{"formula": "AgInGeTe4", "sg": "I-4, No. 82", "case": "p-type carriers", "xc": "r²SCAN + SOC", "remark": "The undoped crystal's own electrons and holes change the coefficient by 10 μV/K or more up to 10¹⁸ per cm³ at 900 K, and the second set's often at heavier doping and lower temperature too. Those values hang on the gap, and on giving electrons and holes the same relaxation time. r2SCAN usually makes a gap too narrow. HSE06 gives these bands a gap of 1.10 eV", "Seebeck coefficient at 600 K (doping 1e+18 per cm³) [μV/K]": 556, "Seebeck coefficient at 600 K (doping 1e+19 per cm³) [μV/K]": 363, "Seebeck coefficient at 600 K (doping 1e+20 per cm³) [μV/K]": 186, "Seebeck coefficient at 600 K (doping 1e+21 per cm³) [μV/K]": 73}
{"formula": "AsOF3", "sg": "P1, No. 1", "xc": "r²SCAN and r²SCAN+rVV10", "refractive indices for light polarised (at θ = 81° from z and φ = −89° from x)": 1.463, "refractive indices for light polarised (at θ = 9° from z and φ = 77° from x)": 1.494, "refractive indices for light polarised (at θ = 88° from z and φ = −179° from x)": 1.604}
{"formula": "2H-ScCuO2", "sg": "P6_3/mmc, No. 194", "case": "ε_[1-100] = -2%, uniaxial", "xc": "HSE06", "calculated band gap [eV]": 3.61, "experimental value": "unstrained ScCuO2 (phase not stated): optical gap 3.3 eV"}
{"formula": "AgHgAl2O4", "sg": "P-6m2", "xc": "N12", "formation energy [eV per atom]": -1.88}